Calculated properties

FePt4Ni4 (I4/mmm) by MACE-MPA-0 (machine-learned potential) => enthalpy of formation -0.1 eV per atom
double perovskite Sr2AlTaO6 (Fm-3m) by r2SCAN => CBM effective mass 1.00 mₑ
RbCaGeBr5 (C2/c, #15) by r2SCAN + spin-orbit coupling => magnitude of the valence-band spin splitting 0.00 meV, VB spin-splitting coefficient α 0.00 eV Å, conduction band spin-splitting energy 0.00 meV, SOC-induced spin-splitting parameter α (conduction band) 0.00 eV Å
Mo2B (Cmcm, #63) by r2SCAN => net spin moment 0.0 Bohr magnetons per atom
FeOs2O8 (P-3, #147) by r2SCAN+rVV10 => saturation magnetisation μ_0M_s 0.15 T, spin polarisation at the Fermi level -100 %
amorphous Al64B21Zr15 oxynitride with 14% N by r2SCAN with HSE06's shift (remark: a learned potential made the glass) => computed Tauc optical gap 4.667 eV, n at 633 nm 1.801
Ag4MnCl7 (P1, #1) by HSE06 => computed bandgap 0.0 eV
CaSb2Te4 (R-3m, #166), at 300 K by r2SCAN+rVV10 => median group velocity vg of the heat carriers in the direction of maximum thermal conductivity 1.2 km s⁻¹, median lifetime of phonons carrying heat along the best-conducting direction 12 ps
InP, copper-for-indium substitution (Cu_In) by DD-RSH-CAM (remark: further charges may be stable) => no-phonon line energy for hole trapping by the defect in charge state -2 1.23 eV, lattice reorganization energy λ (h⁺ capture, initial q = -2) 0.19 eV, mean phonon energy of the q → q + 1 hole-capture transition with q = -2 25 meV, S (Huang–Rhys, lower bound) for h⁺ capture at q = -2 7.4, classical NMP hole-capture barrier (initial charge state -2) 1.45 eV, peak photon energy emitted if hole capture by the -2 charge state is radiative 1.04 eV
Cu2CdSiS2Te2 (C2, #5) by PBEsol (remark: doubtful) => total (electronic + ionic) dielectric constant 13
Hf6Rh7Ga16 (Fm-3m, #225), (331) surface plane by r2SCAN => E_surf 1.6 J/m^2
La5Al (C2/m) by r2SCAN => second-order elastic constant C44 24.3 GPa, second-order elastic constant C55 16.4 GPa, second-order elastic constant C66 22.0 GPa, second-order elastic constant C15 -5.4 GPa, second-order elastic constant C25 -3.0 GPa, second-order elastic constant C35 7.5 GPa